Calculated properties

compound	symmetry	method	result
SrPd2Bi2	P4/nmm	r²SCAN+rVV10	cell volume per atom 25.2 Å³ per atom
MnFe₃Ni	#42	MVS	net magnetic moment μ 2.39 μ_B/atom